Calculated properties

| compound | symmetry | functional | ρ [g/cm^3] | avg. NN distance rNN [angstrom] | a-axis length [angstrom] | c-axis length [angstrom] | mean bond length between the W site and its 6 nearest neighbours [angstrom] |
|---|---|---|---|---|---|---|---|
| Hf4WSe8Te2 | No. 156 | r²SCAN+rVV10 | 7.814 | 2.669 | 3.720 | 31.64 | 2.605 |